## monoclinic Cd$_{2}$Ge$_{2}$AsP$_{3}$ (C2)
SG4 results
unit cell volume: 363.0 Å³
number of formula units Z: 2

## NaCl-type lutetium monotelluride
r2SCAN+rVV10 results
unit cell volume (8 atoms): 215.0 Å³

## ZrFeCo (Imma)
r²SCAN results
unit cell volume (Z = 4): 173.4 Å³

## beta-W-type Nb$_{3}$In
r²SCAN results
unit cell volume (Z = 2): 149.5 Å³
volume per atom: 18.69 Å³

## tetragonal Ca$_{2}$BN$_{2}$F (P4/nmm)
r²SCAN results
unit cell volume (12 atoms): 162.8 Å³

## KLiHgF6 (P312)
HSE results
unit cell volume (9 atoms): 148.6 Å³

## tetragonal Ir$_{4}$Pt$_{5}$ (I4/mmm)
PET-OMat-S (machine-learned potential) results
unit cell volume: 271.7 Å³
number of atoms in the cell: 18

## orthorhombic Mo$_{2}$O(PO$_{4}$)$_{2}$ (Pnma)
r2SCAN+U results
unit cell volume (Z = 4): 714.0 Å³

## monoclinic SbAsSSe$_{2}$ (C2/m)
PET-OMat-S+D3(BJ) (machine-learned potential) results
unit cell volume (20 atoms): 476.6 Å³

## orthorhombic ScVSi$_{2}$ (Pmc2$_{1}$)
PET-OMat-S (machine-learned potential) results
unit cell volume: 123.1 Å³
number of formula units Z: 2
volume per atom: 15.39 Å³

## orthorhombic Sr$_{4}$SSe$_{3}$ (Pmmm)
PET-MAD-S 1.6+D3(BJ) (machine-learned potential) results
unit cell volume: 235.9 Å³
number of formula units Z: 1

## cubic antiperovskite Ca$_{3}$SnO
GGA-PBEsol results
unit cell volume: 109.2 Å³
number of formula units Z: 1
volume per atom: 21.83 Å³

## hexagonal Y$_{3}$IrCu$_{2}$Al$_{3}$ (P-62m)
GGA-PBEsol results
unit cell volume (9 atoms): 169.1 Å³

## tetragonal Ni$_{2}$ZnGa (P4/mmm)
GGA-PBEsol results
unit cell volume: 46.74 Å³
number of atoms in the cell: 4
volume per atom: 11.69 Å³

## Cd2PbSnS4 (Cmmm)
DFT-LDA results
unit cell volume (16 atoms): 345.2 Å³
volume per atom: 21.57 Å³

## Ti4GeC2Sb (P-6m2)
OFR2 results
unit cell volume: 111.6 Å³
number of formula units Z: 1
volume per atom: 13.95 Å³

## rhombohedral LaCrH$_{6}$ (R-3m)
r2SCAN+rVV10 results
remark: not the ground state
unit cell volume (hexagonal axes, 24 atoms): 226.8 Å³
volume per atom: 9.451 Å³

## SiPBr (Pmn21)
r2SCAN+D4 results
unit cell volume (6 atoms): 148.5 Å³

## tetragonal LaIr$_{2}$GeSi (I4mm)
PET-OMAD-S (machine-learned potential) results
unit cell volume: 177.4 Å³
number of atoms in the cell: 10

## Cd4ZnTe5 (I-4)
HSE results
unit cell volume: 678.8 Å³
number of formula units Z: 2
volume per atom: 33.94 Å³

## orthorhombic SnGe (F222)
GGA-PBE results
unit cell volume: 574.2 Å³
number of formula units Z: 12

## triclinic Cu$_{3}$GaO$_{3}$ (P-1)
r²SCAN results
unit cell volume: 164.6 Å³
number of formula units Z: 2
volume per atom: 11.76 Å³

## Sc4Zn3Si (R-3m)
PET-MAD-S 1.6 (machine-learned potential) results
unit cell volume (hexagonal axes): 437.7 Å³
number of atoms in the cell: 24

## monoclinic Bi$_{2}$CuFeO$_{6}$ (P2$_{1}$/c)
r2SCANh results
unit cell volume: 231.2 Å³
number of formula units Z: 2